{"compound": "InNi6Zr", "space_group": "P4/mmm", "method": "DFT-r2SCAN", "formation energy [eV/atom]": -0.24}
{"compound": "NiPS", "space_group": "P213", "method": "DFT-r2SCAN", "formation energy [eV/atom]": -0.42}
{"compound": "green phase CuTm2BaO5", "method": "r2SCAN+U", "formation energy [eV/atom]": -3.15}
{"compound": "AlBe4Sc", "space_group": "F-43m", "method": "DFT-r2SCAN", "formation energy [eV/atom]": -0.03}